When ScMg5Ag6 (Immm) is calculated with r2SCAN meta-GGA, the volume of the conventional unit cell is 442.3 Å³, the number of formula units Z is 2 and the volume per atom is 18.43 Å³.